Simulation summary

hybrid DFT (HSE06) run on a-Sr–Ti–O (20 at.% Sr, 20 at.% Ti and 60 at.% O), electrons trapped by the film itself (remark: this method missed its lab check; a learned potential made the glass) finished: spread (1σ) across sites of the vertical defect level above Ev for charge -1 to 0 = 0.13 eV, spread (1σ) across sites of the vertical defect level above Ev for charge -2 to -1 = 0.09 eV